Simulation summary

compound & symmetry & theory & remark & result \\
\hline
WMoS4 & P-3m1, no. 164 & r²SCAN+SOC & The undoped crystal's own electrons and holes change the coefficient by 10 μV/K or more up to 10¹⁸ per cm³ at 900 K, and the second set's often at heavier doping and lower temperature too. Those values hang on the gap, and on giving electrons and holes the same relaxation time. r2SCAN usually makes a gap too narrow. HSE06 gives these bands a gap of 1.33 eV & undoped electrical conductivity over relaxation time along the a axis at 600 K 0.00095 ×10¹⁸ per Ω m s; undoped electrical conductivity over relaxation time along the a axis at 900 K 0.035 ×10¹⁸ per Ω m s \\
Ba2Ag2AsP & P-6m2, no. 187 & HSE06+SOC & - & σ/τ (undoped, 600 K) 0.0050 ×10¹⁸ per Ω m s; σ/τ (undoped, 900 K) 0.11 ×10¹⁸ per Ω m s \\
Tl2HgSnSe4 & I-42m & HSE06+SOC & - & undoped electrical conductivity over relaxation time along the a axis at 600 K 0.00057 ×10¹⁸ per Ω m s; undoped electrical conductivity over relaxation time along the a axis at 900 K 0.020 ×10¹⁸ per Ω m s; conductivity-to-relaxation-time ratio (undoped, c direction, 600 K) 0.00034 ×10¹⁸ per Ω m s; conductivity-to-relaxation-time ratio (undoped, c direction, 900 K) 0.015 ×10¹⁸ per Ω m s \\
TbAuGe & P63mc, no. 186 & r²SCAN+SOC & The undoped crystal's own electrons and holes change the coefficient by 10 μV/K or more up to 10²⁰ per cm³ at 300 K, up to 10²⁰ at 600 K and up to 10²⁰ at 900 K, and the second set's often at heavier doping and lower temperature too. Those values, of which some even have their sign reversed, hang on the overlap, and on giving electrons and holes the same relaxation time. r2SCAN can close a real gap. In the DFT code and without spin-orbit coupling, HSE06 gives these bands no gap & σ/τ (undoped, 300 K) 27 ×10¹⁸ per Ω m s; σ/τ (undoped, 600 K) 32 ×10¹⁸ per Ω m s; σ/τ (undoped, 900 K) 39 ×10¹⁸ per Ω m s \\
Y2ScIn3Te6 & C2/m & HSE06+SOC & - & intrinsic conductivity normalised by the scattering time τ along the axis of highest σ at 300 K 1.5 ×10¹⁸ per Ω m s; intrinsic conductivity normalised by the scattering time τ along the axis of highest σ at 600 K 3.9 ×10¹⁸ per Ω m s; intrinsic conductivity normalised by the scattering time τ along the axis of highest σ at 900 K 6.8 ×10¹⁸ per Ω m s; intrinsic conductivity per relaxation time σ/τ at 300 K along the second most conductive axis 1.5 ×10¹⁸ per Ω m s; intrinsic conductivity per relaxation time σ/τ at 600 K along the second most conductive axis 3.7 ×10¹⁸ per Ω m s; intrinsic conductivity per relaxation time σ/τ at 900 K along the second most conductive axis 6.4 ×10¹⁸ per Ω m s \\
La6BO6N3 & Cmcm, no. 63 & r²SCAN+SOC & The undoped crystal's own electrons and holes change the coefficient by 10 μV/K or more up to 10¹⁸ per cm³ at 900 K, and the second set's often at heavier doping and lower temperature too. Those values hang on the gap, and on giving electrons and holes the same relaxation time. r2SCAN usually makes a gap too narrow. HSE06 gives these bands a gap of 2.02 eV & undoped electrical conductivity over relaxation time along the a axis at 900 K 0.0034 ×10¹⁸ per Ω m s; b-axis electrical conductivity per relaxation time σ/τ of the undoped material at 900 K 0.00014 ×10¹⁸ per Ω m s; conductivity-to-relaxation-time ratio (undoped, c direction, 900 K) 0.0022 ×10¹⁸ per Ω m s \\
Ba3P4 & Fdd2, no. 43 & r²SCAN+SOC & The undoped crystal's own electrons and holes change the coefficient by 10 μV/K or more up to 10¹⁸ per cm³ at 600 K and up to 10¹⁹ at 900 K, and the second set's often at heavier doping and lower temperature too. Those values, of which some even have their sign reversed, hang on the gap, and on giving electrons and holes the same relaxation time. r2SCAN usually makes a gap too narrow. HSE06 gives these bands a gap of 1.09 eV & conductivity-to-relaxation-time ratio (undoped, c direction, 300 K) 2.5e-06 ×10¹⁸ per Ω m s; conductivity-to-relaxation-time ratio (undoped, c direction, 600 K) 0.0056 ×10¹⁸ per Ω m s; conductivity-to-relaxation-time ratio (undoped, c direction, 900 K) 0.11 ×10¹⁸ per Ω m s \\
lead diselenide & Pa-3, no. 205 & r²SCAN+SOC & The undoped crystal's own electrons and holes change the coefficient by 10 μV/K or more up to 10¹⁸ per cm³ at 300 K, up to 10¹⁹ at 600 K and up to 10¹⁹ at 900 K, and the second set's often at heavier doping and lower temperature too. Those values hang on the gap, and on giving electrons and holes the same relaxation time. r2SCAN usually makes a gap too narrow. HSE06 gives these bands a gap of 0.32 eV & σ/τ (undoped, 300 K) 0.054 ×10¹⁸ per Ω m s; σ/τ (undoped, 600 K) 0.51 ×10¹⁸ per Ω m s; σ/τ (undoped, 900 K) 2.0 ×10¹⁸ per Ω m s \\
thallium bismuth ditelluride & R-3m, no. 166 & HSE06+SOC & - & σ/τ (undoped, 300 K) 0.53 ×10¹⁸ per Ω m s; σ/τ (undoped, 600 K) 2.8 ×10¹⁸ per Ω m s; σ/τ (undoped, 900 K) 6.8 ×10¹⁸ per Ω m s \\
TmAgSi & P-62m & HSE06 & - & σ/τ (undoped, 300 K) 42 ×10¹⁸ per Ω m s; σ/τ (undoped, 600 K) 45 ×10¹⁸ per Ω m s; σ/τ (undoped, 900 K) 50 ×10¹⁸ per Ω m s \\
La4TiO4Se4 & C2/m & r²SCAN+SOC & The undoped crystal's own electrons and holes change the coefficient by 10 μV/K or more up to 10¹⁸ per cm³ at 600 K and up to 10¹⁹ at 900 K, and the second set's often at heavier doping and lower temperature too. Those values, of which some even have their sign reversed, hang on the gap, and on giving electrons and holes the same relaxation time. r2SCAN usually makes a gap too narrow. HSE06 gives these bands a gap of 1.42 eV & intrinsic conductivity normalised by the scattering time τ along the axis of highest σ at 600 K 0.017 ×10¹⁸ per Ω m s; intrinsic conductivity normalised by the scattering time τ along the axis of highest σ at 900 K 0.33 ×10¹⁸ per Ω m s; intrinsic conductivity per relaxation time σ/τ at 600 K along the second most conductive axis 0.0063 ×10¹⁸ per Ω m s; intrinsic conductivity per relaxation time σ/τ at 900 K along the second most conductive axis 0.092 ×10¹⁸ per Ω m s; electrical conductivity divided by relaxation time (undoped, third-best conducting axis, 600 K) 0.00061 ×10¹⁸ per Ω m s; electrical conductivity divided by relaxation time (undoped, third-best conducting axis, 900 K) 0.0094 ×10¹⁸ per Ω m s \\
BaZnBi2 & I4/mmm, no. 139 & r²SCAN+SOC & The undoped crystal's own electrons and holes change the coefficient by 10 μV/K or more up to 10²⁰ per cm³ at 300 K, up to 10²¹ at 600 K and up to 10²¹ at 900 K, and the second set's often at heavier doping and lower temperature too. Those values, of which some even have their sign reversed, hang on the overlap, and on giving electrons and holes the same relaxation time. r2SCAN can close a real gap. HSE06 gives these bands no gap & undoped electrical conductivity over relaxation time along the a axis at 300 K 93 ×10¹⁸ per Ω m s; undoped electrical conductivity over relaxation time along the a axis at 600 K 130 ×10¹⁸ per Ω m s; undoped electrical conductivity over relaxation time along the a axis at 900 K 170 ×10¹⁸ per Ω m s; conductivity-to-relaxation-time ratio (undoped, c direction, 300 K) 7.0 ×10¹⁸ per Ω m s; conductivity-to-relaxation-time ratio (undoped, c direction, 600 K) 7.8 ×10¹⁸ per Ω m s; conductivity-to-relaxation-time ratio (undoped, c direction, 900 K) 8.2 ×10¹⁸ per Ω m s \\
BaSr2Sb2 & P-3m1, no. 164 & HSE06+SOC & - & undoped electrical conductivity over relaxation time along the a axis at 900 K 0.00045 ×10¹⁸ per Ω m s; conductivity-to-relaxation-time ratio (undoped, c direction, 900 K) 0.00068 ×10¹⁸ per Ω m s \\
In4AsP3 & Amm2, no. 38 & HSE06+SOC & - & σ/τ (undoped, 600 K) 0.00011 ×10¹⁸ per Ω m s; σ/τ (undoped, 900 K) 0.0067 ×10¹⁸ per Ω m s \\
Sb16Se21S3 & P-1, no. 2 & r²SCAN+SOC & The undoped crystal's own electrons and holes change the coefficient by 10 μV/K or more up to 10¹⁸ per cm³ at 900 K, and the second set's often at heavier doping and lower temperature too. Those values hang on the gap, and on giving electrons and holes the same relaxation time. r2SCAN usually makes a gap too narrow & intrinsic conductivity normalised by the scattering time τ along the axis of highest σ at 600 K 0.00055 ×10¹⁸ per Ω m s; intrinsic conductivity normalised by the scattering time τ along the axis of highest σ at 900 K 0.030 ×10¹⁸ per Ω m s; intrinsic conductivity per relaxation time σ/τ at 600 K along the second most conductive axis 0.00019 ×10¹⁸ per Ω m s; intrinsic conductivity per relaxation time σ/τ at 900 K along the second most conductive axis 0.0097 ×10¹⁸ per Ω m s; electrical conductivity divided by relaxation time (undoped, third-best conducting axis, 600 K) 4.7e-05 ×10¹⁸ per Ω m s; electrical conductivity divided by relaxation time (undoped, third-best conducting axis, 900 K) 0.0025 ×10¹⁸ per Ω m s \\
Ca3Ge2As4 & P21/c, no. 14 & r²SCAN+SOC & The undoped crystal's own electrons and holes change the coefficient by 10 μV/K or more up to 10¹⁸ per cm³ at 900 K, and the second set's often at heavier doping and lower temperature too. Those values hang on the gap, and on giving electrons and holes the same relaxation time. r2SCAN usually makes a gap too narrow. In the DFT code and without spin-orbit coupling, HSE06 gives these bands a gap of 1.22 eV & intrinsic conductivity normalised by the scattering time τ along the axis of highest σ at 600 K 0.0015 ×10¹⁸ per Ω m s; intrinsic conductivity normalised by the scattering time τ along the axis of highest σ at 900 K 0.049 ×10¹⁸ per Ω m s; intrinsic conductivity per relaxation time σ/τ at 600 K along the second most conductive axis 0.00071 ×10¹⁸ per Ω m s; intrinsic conductivity per relaxation time σ/τ at 900 K along the second most conductive axis 0.024 ×10¹⁸ per Ω m s; electrical conductivity divided by relaxation time (undoped, third-best conducting axis, 600 K) 0.00060 ×10¹⁸ per Ω m s; electrical conductivity divided by relaxation time (undoped, third-best conducting axis, 900 K) 0.017 ×10¹⁸ per Ω m s \\
HgZnS2 & Pmn21, no. 31 & r²SCAN+SOC & The undoped crystal's own electrons and holes change the coefficient by 10 μV/K or more up to 10¹⁸ per cm³ at 900 K, and the second set's often at heavier doping and lower temperature too. Those values hang on the gap, and on giving electrons and holes the same relaxation time. r2SCAN usually makes a gap too narrow. HSE06 gives these bands a gap of 1.48 eV & σ/τ (undoped, 600 K) 0.0012 ×10¹⁸ per Ω m s; σ/τ (undoped, 900 K) 0.033 ×10¹⁸ per Ω m s \\
Bi3AsS3 & P21/m, no. 11 & r²SCAN+SOC & The undoped crystal's own electrons and holes change the coefficient by 10 μV/K or more up to 10¹⁹ per cm³ at 300 K, up to 10²⁰ at 600 K and up to 10²⁰ at 900 K, and the second set's often at heavier doping and lower temperature too. Those values hang on the gap, and on giving electrons and holes the same relaxation time. r2SCAN usually makes a gap too narrow. HSE06 gives these bands a gap of 0.05 eV & electrical conductivity divided by relaxation time (undoped, third-best conducting axis, 300 K) 0.14 ×10¹⁸ per Ω m s; electrical conductivity divided by relaxation time (undoped, third-best conducting axis, 600 K) 0.66 ×10¹⁸ per Ω m s; electrical conductivity divided by relaxation time (undoped, third-best conducting axis, 900 K) 1.5 ×10¹⁸ per Ω m s \\
CaGa2 & P63/mmc, no. 194 & r²SCAN+SOC & The undoped crystal's own electrons and holes change the coefficient by 10 μV/K or more up to 10²⁰ per cm³ at 300 K, up to 10²⁰ at 600 K and up to 10²¹ at 900 K, and the second set's often at heavier doping and lower temperature too. Those values, of which some even have their sign reversed, hang on the overlap, and on giving electrons and holes the same relaxation time. r2SCAN can close a real gap. HSE06 gives these bands no gap & undoped electrical conductivity over relaxation time along the a axis at 300 K 91 ×10¹⁸ per Ω m s; undoped electrical conductivity over relaxation time along the a axis at 600 K 94 ×10¹⁸ per Ω m s; undoped electrical conductivity over relaxation time along the a axis at 900 K 99 ×10¹⁸ per Ω m s; conductivity-to-relaxation-time ratio (undoped, c direction, 300 K) 43 ×10¹⁸ per Ω m s; conductivity-to-relaxation-time ratio (undoped, c direction, 600 K) 45 ×10¹⁸ per Ω m s; conductivity-to-relaxation-time ratio (undoped, c direction, 900 K) 49 ×10¹⁸ per Ω m s \\
YMgGa & P-62m, no. 189 & HSE06+SOC & - & undoped electrical conductivity over relaxation time along the a axis at 300 K 29 ×10¹⁸ per Ω m s; undoped electrical conductivity over relaxation time along the a axis at 600 K 31 ×10¹⁸ per Ω m s; undoped electrical conductivity over relaxation time along the a axis at 900 K 33 ×10¹⁸ per Ω m s; conductivity-to-relaxation-time ratio (undoped, c direction, 300 K) 98 ×10¹⁸ per Ω m s; conductivity-to-relaxation-time ratio (undoped, c direction, 600 K) 97 ×10¹⁸ per Ω m s; conductivity-to-relaxation-time ratio (undoped, c direction, 900 K) 97 ×10¹⁸ per Ω m s \\
BaIn & Cmcm, no. 63 & HSE06+SOC & - & σ/τ (undoped, 300 K) 86 ×10¹⁸ per Ω m s; σ/τ (undoped, 600 K) 89 ×10¹⁸ per Ω m s; σ/τ (undoped, 900 K) 92 ×10¹⁸ per Ω m s \\
MgHg3Se4 & P-43m, no. 215 & HSE06+SOC & - & σ/τ (undoped, 600 K) 0.0079 ×10¹⁸ per Ω m s; σ/τ (undoped, 900 K) 0.11 ×10¹⁸ per Ω m s \\
CuCd2GaTe4 & I-42m & HSE06+SOC & - & σ/τ (undoped, 600 K) 6.3e-05 ×10¹⁸ per Ω m s; σ/τ (undoped, 900 K) 0.0042 ×10¹⁸ per Ω m s \\
Ag3SbSe2S2 & C2, no. 5 & HSE06+SOC & - & σ/τ (undoped, 600 K) 9.9e-05 ×10¹⁸ per Ω m s; σ/τ (undoped, 900 K) 0.0065 ×10¹⁸ per Ω m s \\